Calculated properties

1. Sr2FeRuO6 (space group C2/m), (20-1) surface, ending in half a plane of Fe over SrO2 and, on the other side, ending in half a plane of Fe over O: r2SCAN+U averaged surface energy E_surf 1.46 J/m², E − E_VBM of occupied surface states 0.55 eV, mean direction-averaged surface stress (tensile positive) -1.1 N/m